First-principles data

At the r2SCAN+rVV10 shifted to the HSE06 gap level, monoclinic Na$_{3}$Pr$_{2}$TbTe$_{6}$ (sodium praseodymium terbium telluride) (C2/m, monoclinic) (remark: 4f levels left out) shows a calculated onset above band gap of 0.96 eV, an onset of direct absorption at 10 per μm of 2.77 eV, a direct absorption at 589 nm of 0.00 per μm and an efficiency of an ideal solar cell 0.5 μm thick by direct absorption of 5.9 %.
According to DFT-r2SCAN, rhombohedral K$_{3}$Ag$_{3}$Sb$_{2}$ (potassium silver antimonide) (R-3m, rhombohedral) has a lowest optical phonon at the zone centre (negative if imaginary) of 52.61 cm⁻¹, a mean lattice thermal conductivity at 300 K of 0.546 W/(m K), a lattice thermal conductivity across the c axis at 300 K of 0.589 W/(m K), a lattice thermal conductivity along the c axis at 300 K of 0.460 W/(m K) and a mean lattice thermal conductivity at 300 K with a single isotope of each element of 0.547 W/(m K).
At the r2SCAN + SOC level, p-type carriers in tetragonal ordered Hg$_{0.25}$Cd$_{0.75}$Te (I-42m, tetragonal) (remark: The undoped crystal's own electrons and holes change the coefficient by 10 μV/K or more up to 10¹⁸ per cm³ at 600 K and up to 10¹⁹ at 900 K, and the second set's often at heavier doping and lower temperature too. Those values hang on the gap, and on giving electrons and holes the same relaxation time. r2SCAN usually makes a gap too narrow. HSE06 gives these bands a gap of 0.87 eV) shows a highest power factor over relaxation time (300 K) of 5.4 ×10¹⁰ W/(m K² s), a highest power factor over relaxation time (600 K) of 15 ×10¹⁰ W/(m K² s) and a highest power factor over relaxation time (900 K) of 30 ×10¹⁰ W/(m K² s).
According to r2SCAN with HSE06 band edges, an O-site vacancy (VO) in monoclinic BaO$_{10}$Sc$_{2}$Si$_{3}$ (P2$_{1}$/m, monoclinic) (site 4f at 0.46 0.14 0.17, in the growth that favours it most) (remark: further charges may be stable) has a formation energy with Fermi level at valence band top (charge +2) of -6.56 eV and a formation energy with Fermi level at valence band top (charge 0) of 0.85 eV.
According to DFT-r2SCAN, CsIn(HPO4)2 (P21/c) has an electron density of states mass of 0.53 m_e, an effective density of conduction states at 300 K of 9.8e+18 per cm³, a distance to the next conduction band of 0.51 eV, a hole mass of 6.1 m_e, a hole density of states mass of 6.1 m_e and an effective density of valence states at 300 K of 3.8e+20 per cm³.
According to r2SCAN+U, Rb3Cu2F7 (I4/mmm) has an energy above hull of 24 meV/atom and a density of 4.60 g/cm³.
At the an independent-particle absorption spectrum (r2SCAN, shifted to HSE06's gap) level, tetragonal Ba$_{2}$F$_{3}$LuO$_{2}$S$_{4}$Si$_{2}$ (P4/mmm, tetragonal) (gap: HSE06, wavelength: 589, thickness: 500) shows a calculated height of the onset of absorption above the band gap of 0.87 eV, a refractive index at 589 nm of 1.86 and a birefringence at 589 nm of 0.019.
According to DFT-r2SCAN, cubic Ca-Ag-Au compound CaAgAu$_{4}$ (F-43m, cubic) has a shear modulus of 30.1 GPa, a Young's modulus of 82.5 GPa, a Poisson ratio of 0.37, a density of 13.1 g/cm³, a hydrostatic bulk modulus of 109 GPa and a universal anisotropy index of 0.42.
According to DFT-r2SCAN, tetragonal CaMgIrGe$_{2}$ (calcium magnesium iridium germanide) (I-4m2, tetragonal) has a unscreened plasma energy of free electrons of 3.79 eV, a least unscreened plasma energy over polarisations of 3.27 eV, a lowest plasmon of 15.70 eV, a sunlight absorbed by an opaque piece of 46 %, a daylight through a 10 nm film of 34 % and a width of hyperbolic range of 0.00 eV.
According to DFT-r2SCAN, tetragonal CoHPSr (P4/nmm, tetragonal) has a reflectance (450 nm) of 28 %, a reflectance (550 nm) of 30 %, a reflectance (633 nm) of 36 % and a reflectance (650 nm) of 36 %.
At the r2SCAN+rVV10 with HSE06 band edges level, bcc Cr (111)/cubic Mg$_{2}$Sn (111) (remark: this method failed a lab check: a barrier's change between two metals on one substrate) shows an electron barrier of 0.01 eV and a hole barrier of 0.03 eV.
At the DFT-r2SCAN level, tetragonal Nb-V-Rh compound NbVRh$_{2}$ (P4/mmm, tetragonal) shows an interband ε2 (3 eV) of 23 and an interband ε2 (5 eV) of 11.
At the DFT-r2SCAN level, KCuGaBO4 (I-4) (remark: doubtful) shows a hole mass (harmonic mean over directions) of 8.304 m_e.
At the DFT-HSE06 level, an O substitutional on F (OF) (site 2 of 3) in triclinic Pd$_{2}$F$_{5}$ (palladium fluoride) (P-1, triclinic) (1 in 20) (remark: doubtful: it includes the strain energy of another functional's geometry) shows a substitution energy of 1.7 eV.
At the DFT-r2SCAN level, TlBiTe2 (R-3m) (remark: without spin-orbit coupling) shows a calculated band gap of 0.7 eV.
At the r2SCAN+U level, GaMoF6 (R-3) (at 300 K) shows a cubic forces at classical thermal displacements percent of harmonic of 18, a four phonon percent of heat carrying phonons scattering of 9 and a tunnelling percent of conductivity of 3.